First-principles data

| Formula | Space group | Functional | Result |
|---|---|---|---|
| CeCs4F12Na3 | Im-3m | DFT-r2SCAN | absolute value of the nuclear quadrupole coupling constant of sodium 3.76 MHz; highest nuclear quadrupole resonance frequency of sodium 1.89 MHz |
| YFe3Si2 | P6/mmm | DFT-r2SCAN | average partial charge on yttrium by Bader partitioning 1.68 e; average partial charge on iron by Bader partitioning -0.21 e; average partial charge on silicon by Bader partitioning -0.53 e |